With r²SCAN+D3(BJ), we obtain for C₁₄H₁₂N₂Se₄ (P1̄) a unit-cell volume of 347.8 Å³ and a number of atoms in the cell of 32.